* Bi2O16Te2W3 (space group C2/c): DFT-r2SCAN phonon contribution to the entropy (T = 50 K) 58 J/(mol K), phonon contribution to the entropy (T = 100 K) 161 J/(mol K), phonon contribution to the entropy (T = 200 K) 356 J/(mol K), phonon contribution to the entropy (T = 298 K) 518 J/(mol K), phonon contribution to the entropy (T = 600 K) 858 J/(mol K), phonon contribution to the entropy (T = 1000 K) 1136 J/(mol K)
* F4K2Pd (space group C2/m): DFT-r2SCAN phonon contribution to the entropy (T = 50 K) 23.8 J/(mol K), phonon contribution to the entropy (T = 100 K) 72.1 J/(mol K), phonon contribution to the entropy (T = 200 K) 154.0 J/(mol K), phonon contribution to the entropy (T = 298 K) 212.8 J/(mol K), phonon contribution to the entropy (T = 600 K) 326.9 J/(mol K), phonon contribution to the entropy (T = 1000 K) 413.7 J/(mol K)
* MgO6PdTe (space group P-31c): DFT-r2SCAN phonon contribution to the entropy (T = 50 K) 5.4 J/(mol K), phonon contribution to the entropy (T = 100 K) 27.0 J/(mol K), phonon contribution to the entropy (T = 200 K) 83.7 J/(mol K), phonon contribution to the entropy (T = 298 K) 139.5 J/(mol K), phonon contribution to the entropy (T = 600 K) 269.1 J/(mol K), phonon contribution to the entropy (T = 1000 K) 377.1 J/(mol K)
* HfTe5 (space group Cmcm): r2SCAN+rVV10 phonon contribution to the entropy (T = 50 K) 52.8 J/(mol K), phonon contribution to the entropy (T = 100 K) 123.6 J/(mol K), phonon contribution to the entropy (T = 200 K) 216.6 J/(mol K), phonon contribution to the entropy (T = 298 K) 274.2 J/(mol K), phonon contribution to the entropy (T = 600 K) 377.4 J/(mol K), phonon contribution to the entropy (T = 1000 K) 453.6 J/(mol K) [experiment: standard entropy = 274.3 J/(mol K) (298.15 K)]
* β-MoGe2 (space group I4/mmm): DFT-r2SCAN phonon contribution to the entropy (T = 50 K) 3.9 J/(mol K), phonon contribution to the entropy (T = 100 K) 22.5 J/(mol K), phonon contribution to the entropy (T = 200 K) 60.3 J/(mol K), phonon contribution to the entropy (T = 298 K) 87.3 J/(mol K), phonon contribution to the entropy (T = 600 K) 137.4 J/(mol K), phonon contribution to the entropy (T = 1000 K) 175.2 J/(mol K)
* I3Np (space group Cmcm): r2SCAN+rVV10 phonon contribution to the entropy (T = 50 K) 44.0 J/(mol K), phonon contribution to the entropy (T = 100 K) 97.6 J/(mol K), phonon contribution to the entropy (T = 200 K) 162.0 J/(mol K), phonon contribution to the entropy (T = 298 K) 200.8 J/(mol K), phonon contribution to the entropy (T = 600 K) 270.4 J/(mol K), phonon contribution to the entropy (T = 1000 K) 321.2 J/(mol K)
* O6TaVZr (space group P42nm): r2SCAN+U phonon contribution to the entropy (T = 50 K) 9.9 J/(mol K), phonon contribution to the entropy (T = 100 K) 37.8 J/(mol K), phonon contribution to the entropy (T = 200 K) 107.1 J/(mol K), phonon contribution to the entropy (T = 298 K) 168.3 J/(mol K), phonon contribution to the entropy (T = 600 K) 303.3 J/(mol K), phonon contribution to the entropy (T = 1000 K) 412.2 J/(mol K)
* marcasite-type OsSb2: DFT-r2SCAN phonon contribution to the entropy (T = 50 K) 8.7 J/(mol K), phonon contribution to the entropy (T = 100 K) 33.6 J/(mol K), phonon contribution to the entropy (T = 200 K) 75.0 J/(mol K), phonon contribution to the entropy (T = 298 K) 102.6 J/(mol K), phonon contribution to the entropy (T = 600 K) 153.6 J/(mol K), phonon contribution to the entropy (T = 1000 K) 191.4 J/(mol K)